1L GaSe supported on ZrN (100) was studied in r²SCAN+rVV10 (remark: the sheet didn't stay whole), where its unrelaxed work of separation W_sep equals 1.222 J m-2, its vertical distance between the monolayer and the surface equals 2.894 angstrom, its WF of the contact equals 2.200 eV and its vacuum-level shift ΔE_vac upon sheet adsorption equals 1.662 eV.